Calculated properties

PdAu2Te3 in P63/mcm / the learned potential PET-MAD, at its own relaxed structure and not DFT's / V_0 (MLIP-relaxed structure) 24.06 Å3/atom / MLFF-predicted E_form after MLFF relaxation -0.051 eV/atom / ΔE_MLIP vs. competing phases (all phases MLIP-relaxed) 155 meV/atom
Th3Be2Si3F in P-62m / the learned potential PET-MAD, at its own relaxed structure and not DFT's / V_0 (MLIP-relaxed structure) 19.92 Å3/atom / MLFF-predicted E_form after MLFF relaxation -1.122 eV/atom / ΔE_MLIP vs. competing phases (all phases MLIP-relaxed) 86 meV/atom